First-principles data

## Al₆Ge₄Mg₆S₁₉ (space group Pm), gap: HSE06, wavelength: 589, thickness: 500
r2SCAN+rVV10 with independent particles and HSE06's gap, at 589 nm results
refractive index at 589 nm (for photon energies below the direct gap): 2.47
Δn at 589 nm (for hν < direct Eg): 0.073

## LiPSr (space group P6₃/mmc), gap: G0W0, wavelength: 589, thickness: 500
r2SCAN with independent particles and G0W0's gap, at 589 nm results
refractive index at 589 nm (for photon energies below the direct gap): 2.79
Δn at 589 nm (for hν < direct Eg): 0.314

## NaCa4Nb3S12 (space group P21/c), gap: HSE06, wavelength: 589, thickness: 500
r2SCAN with independent particles and HSE06's gap, at 589 nm results
refractive index at 589 nm (for photon energies below the direct gap): 2.40
Δn at 589 nm (for hν < direct Eg): 0.155